Q: What does DFT-PBEsol give for NbHfTaC3 (space group Imm2) (remark: without LO-TO splitting)?
A: The highest phonon wavenumber at q = 0 (without LO–TO splitting) is 649 cm-1.

Q: What does MACE-MPA-0 (machine-learned potential) give for NiAgPd2Au2 (space group P3m1, #156) (remark: without LO-TO splitting)?
A: The highest phonon wavenumber at q = 0 (without LO–TO splitting) is 179 cm-1.

Task: estimate the BEEF-vdW result for ScRh2Cu (space group P4/mmm, #123) (remark: without LO-TO splitting).
Answer: highest phonon wavenumber at q = 0 (without LO–TO splitting) 232 cm-1

Q: What does SevenNet-0 (machine-learned potential) give for PtPd5As (space group P4/mmm, #123) (remark: without LO-TO splitting)?
A: The highest phonon wavenumber at q = 0 (without LO–TO splitting) is 199 cm-1.

Task: estimate the DFT (r2SCAN) result for GaVO4 (space group P2_1/c, #14) (remark: without LO-TO splitting).
Answer: highest phonon wavenumber at q = 0 (without LO–TO splitting) 1048 cm-1

Q: What does DFT (r2SCAN) give for Tl6TeO6 (space group R-3) (remark: without LO-TO splitting)?
A: The highest phonon wavenumber at q = 0 (without LO–TO splitting) is 634 cm-1.

Task: estimate the DFT (r2SCAN) result for Ni5Ag3 (space group Cmmm, #65) (at the lattice parameters of Pd5Ag3) (remark: without LO-TO splitting).
Answer: highest phonon wavenumber at q = 0 (without LO–TO splitting) 163 cm-1

Q: What does DFT (r2SCAN) give for Pr3Si2O7Cl3 (space group P2_1, #4) (remark: without LO-TO splitting)?
A: The highest phonon wavenumber at q = 0 (without LO–TO splitting) is 1066 cm-1.

Task: estimate the DFT (r2SCAN) result for CaBi6O4(PO4)4 (space group P-1) (remark: without LO-TO splitting).
Answer: highest phonon wavenumber at q = 0 (without LO–TO splitting) 1062 cm-1

Q: What does DFT-PBEsol give for Mn2Co3Au3 (space group Pmmm, #47) (remark: without LO-TO splitting)?
A: The highest phonon wavenumber at q = 0 (without LO–TO splitting) is 242 cm-1.

Q: What does SevenNet-0 (machine-learned potential) give for B20 PtAl (strained +0.75% in shear between [110] and [001]) (remark: without LO-TO splitting)?
A: The highest phonon wavenumber at q = 0 (without LO–TO splitting) is 300 cm-1.

Task: estimate the DFT (r2SCAN) result for Na2Ba2UO2S4 (space group P-1, #2) (remark: without LO-TO splitting).
Answer: highest phonon wavenumber at q = 0 (without LO–TO splitting) 680 cm-1